Within r2SCAN+rVV10 with HSE06 band edges, Co on Cd's site in Ag2CdSiSe3S (Cm) (remark: further charges may be stable) is found to have a ZPL energy for hole capture by the -1 charge state of 1.13 eV, a reorganisation energy λ for hole capture by a centre of charge -1 of 0.12 eV, a luminescence peak if a centre of charge -1 captures a hole radiatively of 1.01 eV and a PL band width W(300 K) for hole capture by the -1 state of 0.19 eV.

CaCu5-type LaCu5(10-11) (half a plane of Cu termination above Cu and LaCu2) was studied in DFT-r2SCAN, where its WF equals 3.8 eV.

Ag2 Ba1 Se1 Si1 Te3 (P1, no. 1) was studied in r2SCAN + spin-orbit coupling (remark: The undoped crystal's own electrons and holes change the coefficient by 10 μV/K or more up to 10¹⁹ per cm³ at 600 K and up to 10¹⁹ at 900 K, and the second set's often at heavier doping and lower temperature too. Those values hang on the gap, and on giving electrons and holes the same relaxation time. r2SCAN usually makes a gap too narrow. HSE06 gives these bands a gap of 0.55 eV), where its intrinsic electrical conductivity divided by the relaxation time at 300 K equals 0.014 ×10¹⁸ per Ω m s, its intrinsic electrical conductivity divided by the relaxation time at 600 K equals 0.30 ×10¹⁸ per Ω m s and its intrinsic electrical conductivity divided by the relaxation time at 900 K equals 1.1 ×10¹⁸ per Ω m s.

Within DFT-r2SCAN, Au1 Zn1 Zr2 (P4/mmm, no. 123) is found to have an imaginary part of the interband dielectric function at 0.5 eV of 45, an imaginary part of the interband dielectric function at 0.75 eV of 32, an imaginary part of the interband dielectric function at 1 eV of 33, an imaginary part of the interband dielectric function at 1.25 eV of 31, an imaginary part of the interband dielectric function at 1.5 eV of 21 and an imaginary part of the interband dielectric function at 2 eV of 13.

Within DFT-r2SCAN, Co1 Os1 P2 Rb1 (I-4m2, no. 119) is found to have a reflectance at 450 nm of 41 %, a reflectance at 550 nm of 44 %, a reflectance at 633 nm of 41 % and a reflectance at 650 nm of 41 %.

Within r2SCAN+rVV10, CdPuO2(TeO3)2 (C2/m) is found to have an electron effective mass along b of 2.9 m0.

Y2Au2ZnHg2 (Cm) was studied in DFT-PBEsol, where its ΔHf equals -0.6 eV/atom.

CdI2-type HfSe2 (ε_[1-100] = +4.5%, uniaxial) was studied in MACE-MPA-0+D3(BJ) (machine-learned potential), where its average volume per atom equals 25 Å³/atom.

Within DFT-r2SCAN, Ir2 Rh1 Sn3 (Pmc2_1, no. 26) is found to have a modulus of elasticity in shear of 77 GPa and a modulus of elasticity in tension of 201 GPa.

Al0.94Mg0.06O0.588N0.588 glass was studied in r2SCAN+rVV10 (remark: a learned potential made the glass; this method failed its lab check; its conductivities tend to be low), where its 100 K thermal conductivity by the Allen-Feldman (AF) method equals 0.565 W m⁻¹ K⁻¹, its 150 K thermal conductivity by the Allen-Feldman (AF) method equals 0.912 W m⁻¹ K⁻¹, its 200 K thermal conductivity by the Allen-Feldman (AF) method equals 1.17 W m⁻¹ K⁻¹, its 250 K thermal conductivity by the Allen-Feldman (AF) method equals 1.37 W m⁻¹ K⁻¹, its 400 K thermal conductivity by the Allen-Feldman (AF) method equals 1.69 W m⁻¹ K⁻¹ and its 500 K thermal conductivity by the Allen-Feldman (AF) method equals 1.79 W m⁻¹ K⁻¹.

A neutral Zr vacancy in ZrRhSn (P-62c) (Zr-rich) was studied in DFT-r2SCAN, where its formation energy without structural relaxation equals 3.63 eV and its change in net magnetisation equals 0.0 μ_B.

F6 Fe1 Ga1 In1 (C2, no. 5) was studied in r2SCAN+U, where its ΔHf equals -2.5 eV/atom.

Co1 Mg1 O2 (P2_1/m, no. 11) (temperature: 600 K) was studied in r2SCAN+U, where its phonon thermal conductivity along the a axis equals 6.0 W m⁻¹ K⁻¹, its lattice contribution to the b-axis thermal conductivity equals 8.4 W m⁻¹ K⁻¹ and its lattice thermal conductivity along the c axis equals 6.4 W m⁻¹ K⁻¹.

An interstitial hydrogen atom in Ag1 P1 Sr1 (P6_3/mmc, no. 194) (growth conditions most conducive to defect formation) was studied in r2SCAN with HSE06 band edges (remark: further charges may be stable), where its defect formation energy with EF halfway between the VBM and CBM equals 0.99 eV.

Within DFT-r2SCAN, B2 Fe3 Ni1 (Fmm2, no. 42) is found to have a reflectance at 450 nm of 53 %, a reflectance at 550 nm of 53 %, a reflectance at 633 nm of 53 % and a reflectance at 650 nm of 53 %.

Ba1 O4 Sn3 (P-62c, no. 190) was studied in DFT-r2SCAN, where its αe equals 1.42, its electron-polaron binding energy Eb equals 67 meV, its electron polaron effective mass equals 0.74 m0, its Fröhlich electron-phonon coupling parameter for holes equals 1.88, its hole polaron stabilization energy equals 89 meV and its m* (hole polaron) equals 1.6 m0.